{"formula": "calcium hydroxide bromide", "sg": "#186", "xc": "r2SCAN meta-GGA", "per-atom electron population of the occupied O(2p) states": 5.2, "normalized first moment of the occupied O 2p projected density of states about the VBM [eV]": -2.39, "per-atom electron population of the occupied H(1s) states": 0.3, "normalized first moment of the occupied H 1s projected density of states about the VBM [eV]": -5.01, "per-atom electron population of the occupied Br(4p) states": 5.7, "normalized first moment of the occupied Br 4p projected density of states about the VBM [eV]": -1.20}
{"formula": "bismuth ferrite", "sg": "#167", "xc": "SCAN", "remark": "doubtful: it includes the strain energy of another functional's geometry", "E_f [eV per atom]": -1.3}
{"formula": "SrLaAgTe3", "sg": "Pnma", "xc": "r2SCAN+rVV10", "normalized first moment of the occupied Te 5s projected density of states about the VBM [eV]": -10.72, "per-atom electron population of the occupied Te(5p) states": 4.8, "normalized first moment of the occupied Te 5p projected density of states about the VBM [eV]": -2.18}
{"formula": "Rb2S4SrTh", "sg": "#10", "xc": "r2SCAN+rVV10", "normalized first moment of the occupied S 3p projected density of states about the VBM [eV]": -1.15}
{"formula": "CaInPd4Sn2", "sg": "#166", "xc": "r2SCAN meta-GGA", "400–700 nm absorption cross section per volume of a sphere in water in the small-particle limit [μm²/μm³]": 23, "700–1350 nm absorption cross section per volume of a sphere in water in the small-particle limit [μm²/μm³]": 7.0}
{"formula": "silver metaphosphate", "sg": "#14", "case": "F-for-O substitution, site 4e at 0.38 0.73 0.06, in the growth that favours it most", "xc": "r2SCAN with HSE06 band edges", "formation energy at the VBM for charge state +1 [eV]": -0.88, "formation energy at the VBM for charge state -1 [eV]": 4.79}
{"formula": "Ba3Ga2O8Ti", "sg": "#164", "xc": "r2SCAN meta-GGA", "bulk modulus [GPa]": 114}
{"formula": "HfSiTi", "sg": "#129", "case": "+0.8% uniaxial strain along [110]", "xc": "WC", "calculated band gap E_g [eV]": 0.0}